DFT results

When Mo_Ni in L12 MnNi3 in Pm-3m (1 of 24 replaced) is calculated with DFT-r2SCAN (remark: doubtful), the degree of spin polarisation around EF is -28.94 %, the net magnetic moment of the simulation cell (spin only) is 42 μB and the maximum spin magnetic moment on a single atom is 3.625 μB.